Computed values

Formula, Space group, Theory, Result
TaTiGe, No. 139, SevenNet-0 (machine-learned potential), conventional cell volume (12 atoms) 206.4 Å³
In2Ga5P2Sb5, Cm, PET-OMAD-S (machine-learned potential), conventional cell volume 764.1 Å³; number of atoms in the cell 28
Pt2TaSe3Te3, No. 156, rev-vdW-DF2, conventional cell volume (Z = 1) 217.4 Å³
Ba3B2S6, No. 15, r²SCAN+rVV10, conventional cell volume (Z = 4) 1155 Å³; volume per atom 26.24 Å³
Mo3W3K2Se6, No. 174, r²SCAN+rVV10, conventional cell volume (14 atoms) 317.8 Å³
Ti4NbS8, R-3m, r2SCAN, "conventional cell volume (hexagonal axes, 39 atoms) 705.9 Å³"
RhMnSrAs2, No. 22, SevenNet-0 (machine-learned potential), conventional cell volume (20 atoms) 402.8 Å³; volume per atom 20.14 Å³
Ni3S2, R32, HSE06, "conventional cell volume (hexagonal axes, 15 atoms) 196.2 Å³"
Ni2CaAs2, No. 139, r2SCAN, conventional cell volume 163.4 Å³; number of atoms in the cell 10
CdCl2, P-3m1, r²SCAN+rVV10, conventional cell volume 73.98 Å³; number of formula units Z 1
SnSi5C3Ge3, P3m1, GFN1-xTB (tight binding), conventional cell volume 206.2 Å³; number of formula units Z 1
AsSb3Se6, No. 8, MACE-MPA-0+D3(BJ) (machine-learned potential), conventional cell volume 502.7 Å³; number of formula units Z 2
La4O4Se2S, No. 38, r2SCAN, conventional cell volume (22 atoms) 455.8 Å³; volume per atom 20.72 Å³
Cu10YSr, No. 47, r2SCAN, conventional cell volume 181.1 Å³; number of formula units Z 1
Fe2Sn13, P-1, r2SCAN, conventional cell volume (Z = 1) 400.8 Å³; volume per atom 26.72 Å³
Fe2CdSiP, No. 107, r²SCAN+rVV10, conventional cell volume 134.2 Å³; number of atoms in the cell 10
TiK2Cl2I4, No. 12, PBE0, conventional cell volume (18 atoms) 666.6 Å³
Ag2Mg2Sr3As4, No. 164, PBEsol, conventional cell volume 268.6 Å³; number of formula units Z 1
ZrTl2Te3, No. 11, r2SCAN, conventional cell volume 411.1 Å³; number of formula units Z 2
Rb6AsBi, No. 187, HSE06, conventional cell volume 383.9 Å³; number of atoms in the cell 8
Ga4HgP4Te, No. 160, r2SCAN, conventional cell volume (hexagonal axes) 678.5 Å³; number of atoms in the cell 30
BaIn2O4, R-3m, r²SCAN+D3(BJ), conventional cell volume (hexagonal axes) 359.0 Å³; number of atoms in the cell 21
In2SnSe4, No. 119, r2SCAN, conventional cell volume (Z = 2) 369.0 Å³
YPb2NbO6, C2/m, SevenNet-0 (machine-learned potential), conventional cell volume (Z = 2) 298.3 Å³; volume per atom 14.91 Å³